Computed values

We ran r²SCAN-L on calcium iodide (CaI2) in P-3m1, trigonal and found that its conventional cell volume (3 atoms) is 125.9 Å³.
When yavapaiite (potassium iron(III) sulfate) is calculated with r²SCAN+U, the conventional cell volume is 331.4 Å³ and the number of atoms in the cell is 24.
When IrSn2 in Fm-3m, cubic is calculated with GGA-PBE, the conventional cell volume is 271.8 Å³ and the number of formula units Z is 4.
When TiNb2Mo in F-43m is calculated with MS0, the conventional cell volume is 268.5 Å³ and the number of atoms in the cell is 16.
When HgZnGa3As3Se2 in P1, triclinic is calculated with r²SCAN, the conventional cell volume is 717.6 Å³ and the number of atoms in the cell is 30.
When LaCoO3 in P21/m is calculated with r²SCAN, the conventional cell volume (20 atoms) is 255.4 Å³.
When CaPtGe2 in Immm, orthorhombic is calculated with r²SCAN, the conventional cell volume is 629.8 Å³, the number of formula units Z is 8 and the volume per atom is 19.68 Å³.
When Zn3CdSe4 in Amm2 is calculated with HSE, the conventional cell volume is 413.3 Å³ and the number of formula units Z is 2.